Calculated properties

Task: estimate the GW (G0W0 from HSE06) result for monoclinic TiZrHf₂O₈ in C2/m, No. 12 (+0.5% isotropic strain within the (001) plane).
Answer: calculated bandgap energy 4.67 eV

Task: estimate the TASK result for orthorhombic K₄GeSe₄ in Pnma, No. 62.
Answer: calculated bandgap energy 3.03 eV
As measured, K4GeSe4 (cubic) has a band gap of 2.46 eV.

Q: What does BEEF-vdW give for hexagonal TiO in P6̄m2, No. 187?
A: The calculated bandgap energy is 0.00 eV.

Task: estimate the HSE06 hybrid DFT result for rhombohedral Pb₂SbBr in R3̄m, No. 166.
Answer: calculated bandgap energy 0.09 eV

Task: estimate the GGA-PBEsol result for tetragonal OsKCsO₄ in I4̄, No. 82 (at the lattice parameters of CsRbOsO₄).
Answer: calculated bandgap energy 1.30 eV

Task: estimate the r2SCAN meta-GGA result for tetragonal IrMoZr₂ in P4/mmm, No. 123.
Answer: calculated bandgap energy 0.00 eV

Q: What does HSE06+D3 give for orthorhombic C₂Cl₄N₃P in Cmcm, No. 63 (-2% strain applied along the [001] axis)?
A: The calculated bandgap energy is 4.95 eV.

Q: What does GW (G0W0 from r2SCAN) give for tetragonal CdMg₄Te₅ in I4̄, No. 82 (start: r²SCAN)?
A: The calculated bandgap energy is 3.82 eV.

Q: What does HSE06 hybrid DFT give for trigonal Zn₂MgSrGe₂ in P3̄m1, No. 164 (-1.6% isotropic strain within the (0001) plane)?
A: The calculated bandgap energy is 0.00 eV.

Q: What does N12 give for SrVAlS4 in P4/nbm?
A: The calculated bandgap energy is 0.36 eV.

Task: estimate the HSE06 hybrid DFT result for a random alloy of Y0.9In0.1TaO4 in P2/c.
Answer: calculated bandgap energy 5.63 eV

Q: What does vdW-DF3-opt2 give for orthorhombic Ga₆CuCdCa₂ in C222, No. 21?
A: The calculated bandgap energy is 0.00 eV.